First-principles data

compound & symmetry & system & functional & result \\
\hline
Ti2CrMo & P4/mmm & - & MACE-MPA-0 (machine-learned potential) & G_VRH 23.20 GPa; Hill-averaged Young's modulus 65.58 GPa; elastic modulus C11 161.2 GPa; elastic modulus C12 127.6 GPa; elastic modulus C13 94.54 GPa; elastic modulus C33 181.3 GPa \\
La₂PSb & P4/mmm & - & PET-OMat-S (machine-learned potential) & G_VRH 32.99 GPa; Hill-averaged Young's modulus 83.95 GPa; elastic modulus C11 102.7 GPa; elastic modulus C12 57.84 GPa; elastic modulus C13 22.91 GPa; elastic modulus C33 140.6 GPa \\
LuYO₃ & P2₁/m & - & GGA-PBEsol & G_VRH 39.76 GPa; Hill-averaged Young's modulus 102.7 GPa; polycrystalline Poisson's ratio ν (Hill average) 0.291; longitudinal wave speed cL in a polycrystal 4.546 km s⁻¹; polycrystalline transverse sound velocity 2.466 km s⁻¹ \\
Hg3S2Se & Cc & - & GGA-PBEsol & G_VRH 15.17 GPa; Hill-averaged Young's modulus 41.80 GPa; polycrystalline Poisson's ratio ν (Hill average) 0.378; longitudinal wave speed cL in a polycrystal 3.158 km s⁻¹; polycrystalline transverse sound velocity 1.400 km s⁻¹; Debye characteristic temperature from elastic data 157.5 K \\
Na₂PtI₆ & R3̄ & - & PET-OMat-S+D3(BJ) (machine-learned potential) & G_VRH 8.56 GPa; Hill-averaged Young's modulus 22.10 GPa; elastic modulus C11 31.87 GPa; elastic modulus C12 13.35 GPa; elastic modulus C13 11.88 GPa; elastic modulus C33 22.84 GPa \\
Pd₃Pt₅ & Amm2 & - & EAM (force field) & G_VRH 61.07 GPa; Hill-averaged Young's modulus 170.1 GPa; maximum zone-centre vibrational frequency of the computational cell 208.6 1/cm; polycrystalline Poisson's ratio ν (Hill average) 0.392; longitudinal wave speed cL in a polycrystal 4.378 km s⁻¹; polycrystalline transverse sound velocity 1.844 km s⁻¹ \\
CuZnAlSe₃ & Cm & - & SG4 & G_VRH 27.28 GPa; Hill-averaged Young's modulus 72.38 GPa; polycrystalline Poisson's ratio ν (Hill average) 0.327; longitudinal wave speed cL in a polycrystal 4.593 km s⁻¹; polycrystalline transverse sound velocity 2.331 km s⁻¹ \\
LaScTi₂O₆ & R3 & - & MACE-MPA-0 (machine-learned potential) & G_VRH 52.21 GPa; Hill-averaged Young's modulus 139.9 GPa; elastic modulus C11 234.2 GPa; elastic modulus C12 108.7 GPa; elastic modulus C13 109.7 GPa; elastic modulus C33 191.5 GPa \\
Ti₂N₂Se & P3̄m1 & constrained to the Ti₂N₂S lattice & MACE-MPA-0 (machine-learned potential) & G_VRH 68.84 GPa; Hill-averaged Young's modulus 183.8 GPa; elastic modulus C11 281.4 GPa; elastic modulus C12 164.6 GPa; elastic modulus C13 125.2 GPa; elastic modulus C33 283.3 GPa \\
ScRh₂PtB & P4/mmm & - & PET-OMat-S (machine-learned potential) & G_VRH 77.55 GPa; Hill-averaged Young's modulus 205.4 GPa; elastic modulus C11 332.9 GPa; elastic modulus C12 127.7 GPa; elastic modulus C13 114.4 GPa; elastic modulus C33 377.4 GPa \\
Rb₄SSe & R3̄m & - & PET-MAD-S 1.6 (machine-learned potential) & G_VRH 7.22 GPa; Hill-averaged Young's modulus 18.83 GPa; elastic modulus C11 25.18 GPa; elastic modulus C12 10.94 GPa; elastic modulus C13 11.96 GPa; elastic modulus C33 24.47 GPa \\
In2Ti2O7 & C2/m & - & GGA-PBEsol & G_VRH 42.79 GPa; Hill-averaged Young's modulus 116.1 GPa; polycrystalline Poisson's ratio ν (Hill average) 0.356; longitudinal wave speed cL in a polycrystal 6.306 km s⁻¹; polycrystalline transverse sound velocity 2.980 km s⁻¹ \\